Simulation summary

Compound & Space group & Method & Remark & Hole mass in HSE06, in the heaviest direction [mₑ] \\
\hline
rhombohedral SnP2Se6 & R3 & HSE06 hybrid DFT & or more & 50 \\